Computed values

## tetragonal Ba₂Ni₄Ga₃Ge in P-4m2
DFT (r2SCAN) results
resistivity × MFP, worst axis: 36.4 ×10⁻¹⁶ Ω m²

## monoclinic La₄GeSbTe₂ in P2/m
r2SCAN+rVV10 results
reflectivity at 450 nm: 33 %
reflectivity at 550 nm: 33 %
reflectivity at 633 nm: 30 %
reflectivity at 650 nm: 30 %

## Na3SrEu2Bi3 in Amm2
r2SCAN+rVV10 shifted to the HSE06 gap results
computed E_onset − E_g: 0.04 eV
optical absorption edge at 10 μm⁻¹ (direct transitions only): 1.89 eV
direct absorption coefficient at 589 nm: 8.4 per μm
ideal solar cell efficiency for a 0.5 μm thick absorber with direct absorption only: 24.8 %

## rhombohedral Cs₂KIn₃F₁₂ in R-3m
DFT (r2SCAN) results
V/N: 19.3 A^3/atom